Calculated properties

Ti<sub>5</sub>AlSn<sub>3</sub> (space group P6<sub>3</sub>/mcm)
functional: r²SCAN
g(E<sub>F</sub>): 0.61 per eV per atom

CaIn<sub>5</sub>Al (space group P4/mmm)
functional: r²SCAN
g(E<sub>F</sub>): 0.36 per eV per atom

HfPd<sub>9</sub>Cu<sub>2</sub> (space group P4/mmm)
functional: r²SCAN
g(E<sub>F</sub>): 0.79 per eV per atom

Sr2Pt4Sn3Si (space group P-4m2)
functional: r²SCAN
g(E<sub>F</sub>): 0.41 per eV per atom

LaY<sub>2</sub>ZrN<sub>4</sub> (space group P2/m)
functional: r²SCAN
g(E<sub>F</sub>): 0.16 per eV per atom

K<sub>3</sub>NpZr<sub>2</sub>S<sub>6</sub> (space group C2/m)
functional: r²SCAN
g(E<sub>F</sub>): 0.19 per eV per atom

RhPdGe<sub>2</sub> (space group Pmc2<sub>1</sub>)
functional: r²SCAN
g(E<sub>F</sub>): 0.30 per eV per atom

Zr3VPt12 (space group P4/mmm)
functional: r²SCAN
g(E<sub>F</sub>): 0.30 per eV per atom